Calculated properties

r2SCAN gives Al10 O48 Si14 Sr5 [#1] an electron mass 5° off the a-axis of 0.49 m_e, a conduction-band effective mass 13° off the ac-plane normal of 0.50 m_e and a conduction-band effective mass normal to the (001) plane of 0.85 m_e. r²SCAN+rVV10 predicts that Ba2 P2 Se6 [#148] has a conduction-band effective mass parallel to the ab plane of 0.34 m_e and a m_e*[001] of 0.47 m_e. r²SCAN+rVV10 predicts that Ca1 Pb4 Te5 [#139] has a conduction-band effective mass parallel to the ab plane of 0.17 m_e and a m_e*[001] of 1.2 m_e. r2SCAN predicts that F7 Rb3 Ti1 [#127] has a m_e*[001] of 33 m_e. r2SCAN gives Bi1 F6 Rb1 [#148] a conduction-band effective mass parallel to the ab plane of 1.3 m_e and a m_e*[001] of 1.3 m_e. r2SCAN gives Er1 Na1 S2 [#166] a conduction-band effective mass parallel to the ab plane of 0.48 m_e and a m_e*[001] of 0.72 m_e. r2SCAN predicts that Cs2 H6 Li1 Ru1 [#164] has a conduction-band effective mass parallel to the ab plane of 7.5 m_e and a m_e*[001] of 12 m_e. r²SCAN+rVV10 gives Cl1 I2 U1 [#63] an electron mass parallel to the a-axis of 0.31 m_e, a conduction-band effective mass along b of 2.5 m_e and a m_e*[001] of 2.6 m_e.